Computed values

formula; space group; functional; r2SCAN band gap without spin-orbit coupling [eV]; experiment
ZnBaLiKF6; F-43m, No. 216; r²SCAN; 6.67; -
tetragonal Ru2Si3; -; r²SCAN; 0.52; band gap = 0.44 eV (tetragonal, high-temperature phase, above 1200 K, high-temperature resistivity)
LiBi3O4At2; Amm2; r²SCAN; 1.45; -
Rb2BaP2O7; R32; r²SCAN; 4.91; -
Ca3InN3; Cmcm; r²SCAN; 0.42; -
Cs2SiTeS2; C2/m, No. 12; r²SCAN; 2.73; -
Ca2Sr2Sb2O; I4/mmm, No. 139; r²SCAN; 1.19; -
Na2SrV4O12 (sodium strontium vanadium oxide); P4/nbm, No. 125; r²SCAN; 3.39; -
RbGeI2Br; Cm, No. 8; r²SCAN; 0.70; -
BeNa2Ge2O6; Fdd2, No. 43; r²SCAN; 4.27; -
NbOCl3; P42/mnm; r²SCAN; 2.75; -
Y2WO12Se3; P-1, No. 2; r²SCAN; 3.77; -
Pb4Zr3TiO12; I4mm; r²SCAN; 2.71; -
K3Mg2ZnF9 (potassium magnesium zinc fluoride); P-3m1, No. 164; r²SCAN; 6.85; -
CH7N7O4; Pc, No. 7; r²SCAN; 2.52; -
Ba5Y2Al2ZrO13; P63/mmc; r²SCAN; 2.98; -
LiCuI2 (lithium copper iodide); I-42d, No. 122; r²SCAN; 2.83; -
Ca2GeS3; Immm, No. 71; r²SCAN; 1.77; -
RbK2Tl3Br6 (rubidium potassium thallium bromide); C2/m, No. 12; r²SCAN; 3.67; -
LiBaAuSe2 (lithium barium gold selenide); Cmme, No. 67; r²SCAN; 1.28; -
Ba2Cd2O2TeSe; P3m1; r²SCAN; 1.37; -
LaTaO4 (lanthanum tantalum oxide); C2/c, No. 15; r²SCAN; 4.64; -
LaGa3SnS7 (lanthanum gallium tin sulfide); P2_1/c, No. 14; r²SCAN; 2.55; -
C35H24N2O14Rh2; P-1, No. 2; r²SCAN; 1.65; -